First-principles data

TiNbGe (I4/mmm) | r²SCAN | volume: 17.0 Å³/atom
MgLi2SnS4 (P-42m) | GGA-PBEsol | volume: 21.7 Å³/atom